Ca3MoO6 (P21/c)
functional: r2SCAN meta-GGA
electron m* (∥ b): 1.1 m0
electron mass 9° off the a-axis: 1.3 m0
electron effective mass at 9° from the normal to the ab plane: 2.2 m0

Na3Ac2(BO3)3 (Amm2)
functional: r2SCAN meta-GGA
effective electron mass in the a direction: 0.49 m0
me* along c: 0.52 m0
electron m* (∥ b): 0.60 m0

Ba3P4O13 (P1)
functional: r2SCAN meta-GGA
electron effective mass along a direction 15° from [111]: 0.49 m0
electron effective mass along a direction 14° from [10−1]: 0.50 m0
electron effective mass along a direction 2° from [1−10]: 0.57 m0

C8H12Cl4N4S2Zn (P-1)
functional: r2SCAN+rVV10
electron effective mass along a direction 19° from [1−10]: 1.3 m0
electron effective mass along a direction 30° from [11−1]: 2.9 m0
electron effective mass along a direction 12° from [101]: 4.9 m0